- Bi$_{2}$InSbTe$_{6}$ (No. 6), sheet, 1 layer: PBE+D3 energy of cleavage 0.40 J m⁻²
- WMoS$_{2}$Te$_{2}$ (No. 8), sheet, 1 layer: r2SCAN+D3(BJ) energy of cleavage 0.40 J m⁻²
- titanium tin sulfide TiSnS$_{4}$ (No. 12), sheet, 1 layer: LDA energy of cleavage 0.33 J m⁻²
- 1T-SnSe$_{2}$ (No. 164), sheet, 1 layer: PBE+D3(BJ) energy of cleavage 0.36 J m⁻²
- zirconium tin telluride ZrSnTe$_{4}$ (No. 10), sheet, 2 layers: rev-vdW-DF2 energy of cleavage 0.36 J m⁻²
- As$_{4}$P$_{3}$I$_{3}$ (No. 8), sheet, 2 layers: PBE+D3(BJ) energy of cleavage 0.42 J m⁻²
- InTaS2Se2 (Pm), sheet, 2 layers: PET-OMat-S+D3(BJ) (machine-learned potential) energy of cleavage 0.42 J m⁻²
- FeBi2Se4 (R-3m), sheet, 1 layer: LDA energy of cleavage 0.28 J m⁻²
- Bi$_{3}$SbTe$_{6}$ (No. 8), sheet, 2 layers: r2SCAN+D3(BJ) energy of cleavage 0.32 J m⁻²
- tantalum sulfide TaS$_{2}$ (No. 166), sheet, 4 layers: PBE+D3(BJ) energy of cleavage 0.55 J m⁻²
- magnesium aluminum hydride MgAl$_{2}$H$_{8}$ (No. 164), sheet, 1 layer: PET-MAD-S 1.6+D3(BJ) (machine-learned potential) energy of cleavage 0.43 J m⁻²
- Sb$_{2}$O$_{2}$BrI (No. 99), sheet, 1 layer: PBE+D3(BJ) energy of cleavage 0.31 J m⁻²
- MnPS$_{3}$ (No. 12), sheet, 2 layers: rev-vdW-DF2 (remark: not the ground state) energy of cleavage 0.29 J m⁻²
- Hf$_{2}$PS$_{2}$Cl (No. 6), sheet, 4 layers: PBE+D3(BJ) energy of cleavage 0.41 J m⁻²
- r-BN (R3m), sheet, 4 layers: r2SCAN+rVV10 energy of cleavage 0.42 J m⁻²
- ordered W$_{0.5}$Mo$_{0.5}$Te$_{2}$ (No. 31), sheet, 2 layers: r2SCAN+rVV10 energy of cleavage 0.34 J m⁻²
- ZrSn2PtSe8 (P2/m), sheet, 1 layer: PET-MAD-S 1.6+D3(BJ) (machine-learned potential) energy of cleavage 0.32 J m⁻²
- BiSbTe$_{3}$ (No. 160), sheet, 3 layers: PBE+D3(BJ) energy of cleavage 0.47 J m⁻²
- 3R-MoSe$_{2}$ (No. 160), sheet, 4 layers: LDA energy of cleavage 0.23 J m⁻²
- rhombohedral CrCl3 (R-3), sheet, 2 layers: rev-vdW-DF2 energy of cleavage 0.23 J m⁻²
- 2H-SnS2 (P-3m1), sheet, 1 layer: PET-OMAD-S+D3(BJ) (machine-learned potential) energy of cleavage 0.49 J m⁻²
- BiSb3Se2Te4 (Pm), sheet, 2 layers: SevenNet-l3i5+D3(BJ) (machine-learned potential) energy of cleavage 0.46 J m⁻²
- SiSSe (No. 156), sheet, 1 layer: optB88-vdW energy of cleavage 0.35 J m⁻²
- ordered SnSe$_{0.75}$S$_{1.25}$ (No. 8), sheet, 1 layer: PET-OMat-S+D3(BJ) (machine-learned potential) energy of cleavage 0.33 J m⁻²